Calculated properties

With r2SCAN+rVV10, we obtain for monoclinic Ba2ZnO2Br2 (C2/m) a unit-cell volume (Z = 2) of 341.7 Å³ and a volume per atom of 24.41 Å³.
With DFT (PBE), we obtain for orthorhombic molybdenum digermanide a unit cell volume of 192.0 Å³, a number of formula units Z of 4 and a volume per atom of 16.00 Å³.
With r2SCAN meta-GGA, we obtain for tetragonal In2NAs (P-4m2) a unit cell volume (4 atoms) of 85.41 Å³.
Calculations on monoclinic Cs4Zr3Se14 (C2/c) with r2SCAN+rVV10 yield a conventional cell volume of 2684 Å³ and a number of formula units Z of 4.
With vdW-DF-cx, we obtain for PdCoAuIn (Pmmm) a cell volume (Z = 1) of 62.67 Å³.
With DFT (PBE), we obtain for hexagonal-diamond germanium (P63/mmc) a conventional cell volume of 96.16 Å³ and a number of atoms in the cell of 4.
With r2SCAN meta-GGA, we obtain for trigonal Sc4Ta3N5 (P-3m1) a unit cell volume of 148.9 Å³ and a number of formula units Z of 1.
Calculations on rhombohedral Li7Ag2N3 (R-3m) with PET-MAD-S 1.6 (machine-learned potential) yield a unit cell volume (hexagonal axes) of 416.8 Å³ and a number of formula units Z of 3.